First-principles data

compound  space group  theory  volume of the conventional unit cell (Z = 4) [Å³]
rock-salt HfN  Fm-3m  DFT-LDA  88.89